Compound, Space group, Theory, Result
rhombohedral HfSi₆C₄Ge₃, #160, PET-OMAD-S (machine-learned potential), "volume of the unit cell (hexagonal axes, Z = 3) 595.5 Å³"
pseudo-hollandite TlCr₅Se₈, -, r²SCAN0, volume of the unit cell (28 atoms) 610.4 Å³; volume per atom 21.80 Å³
Sc5Pb3, P63/mcm, rVV10, volume of the unit cell 396.3 Å³; number of atoms in the cell 16
monoclinic KB₂AsO₆, #9, HSE06 hybrid DFT, volume of the unit cell (Z = 4) 437.6 Å³
trigonal W₃MoS₄Se₄, #156, GFN1-xTB (tight binding), volume of the unit cell 215.7 Å³; number of formula units Z 1; volume per atom 17.98 Å³
tetragonal Y₅NiAu₄, #123, DFT (PBEsol), volume of the unit cell (10 atoms) 216.6 Å³
tetragonal Li₄NH, #88, PBE+D3(BJ), volume of the unit cell (Z = 4) 219.1 Å³
triclinic Sb₈Se₃S₉, #2, r²SCAN+rVV10, volume of the unit cell 1015 Å³; number of formula units Z 2
rhombohedral Se, #166, PET-MAD-S 1.6+D3(BJ) (machine-learned potential), "volume of the unit cell (hexagonal axes, 6 atoms) 157.8 Å³; volume per atom 26.31 Å³"
VZn, P4/nmm, MACE-MPA-0 (machine-learned potential), volume of the unit cell (Z = 2) 53.71 Å³; volume per atom 13.43 Å³
trigonal Bi₄SnS₇, #164, HSE06+D3, volume of the unit cell (12 atoms) 294.2 Å³
trigonal NaC₃, #164, r2SCAN meta-GGA, volume of the unit cell 123.9 Å³; number of formula units Z 2